formula, symmetry, system, functional, remark, result
MgAgHf2Zr2Pd2, P4mm, 2 + 2 superlattice, r2SCAN, -, density of electronic states g(E) within roughly 0.4 eV on either side of the Fermi level 0.518 states/eV per atom
trigonal TiRe3S6Te2, P3m1, -, HSE06+D3(BJ), -, density of electronic states g(E) within roughly 0.4 eV on either side of the Fermi level 0.390 states/eV per atom; degree of spin polarisation around EF 13.36 %; highest spin magnetic moment among all atomic sites 0.539 Bohr magnetons
rhombohedral LaRh6Se8, R-3, "neutral Se vacancy defect (Vac_Se) (3-fold site), supercell size: 30 atoms", PBEsol, -, density of electronic states g(E) within roughly 0.4 eV on either side of the Fermi level 0.547 states/eV per atom
rhombohedral MgCr4S8, R-3m, "substitutional Fe impurity at the Cr site (Fe_Cr) (site 2 of 2), 1/8 substitution", HSE06, -, density of electronic states g(E) within roughly 0.4 eV on either side of the Fermi level 0.223 states/eV per atom; degree of spin polarisation around EF 76.51 %; total spin moment per cell 20 Bohr magnetons; highest spin magnetic moment among all atomic sites 2.983 Bohr magnetons
Nb14MoIn, P4/mmm, -, LDA, -, density of electronic states g(E) within roughly 0.4 eV on either side of the Fermi level 1.091 states/eV per atom
hexagonal Au6AgSn, P-6m2, "neutral Au vacancy defect (Vac_Au) (site 2 of 2), supercell size: 24 atoms", r2SCAN+SOC, doubtful, density of electronic states g(E) within roughly 0.4 eV on either side of the Fermi level 0.283 states/eV per atom
tetragonal Ca2ScPd3As4, P-4m2, "substitutional Ti impurity at the Sc site (Ti_Sc), 1/4 substitution", rev-vdW-DF2, -, density of electronic states g(E) within roughly 0.4 eV on either side of the Fermi level 0.369 states/eV per atom
orthorhombic RbTaH6, Cmme, P = 2.5 GPa, optB88-vdW, -, density of electronic states g(E) within roughly 0.4 eV on either side of the Fermi level 0.227 states/eV per atom